HSE06 run on C32H24Cl2Cu2N4O6 (P-1) finished: theoretical band gap E_g = 3.56 eV
r2SCAN+rVV10 run on RbGeSbTe3 (P21/m, monoclinic) finished: theoretical band gap E_g = 0.76 eV
PBEsol0 run on AlB2N3 (Cm, monoclinic), +1% (001) biaxial strain finished: theoretical band gap E_g = 4.65 eV
r²SCAN run on Hf2ON2 (P1) finished: theoretical band gap E_g = 2.67 eV
HSE06 run on Ba4La6Si6O25 (Pm, monoclinic) finished: theoretical band gap E_g = 4.31 eV
HSE06 run on RbScS2 (P63/mmc, hexagonal) finished: theoretical band gap E_g = 2.84 eV
LDA run on Fe7Co2Al3 (Immm, orthorhombic), Immm atomic arrangement with 67% mixed pairs finished: theoretical band gap E_g = 0.00 eV
r²SCAN run on K2RbLaI6 (R3) finished: theoretical band gap E_g = 3.71 eV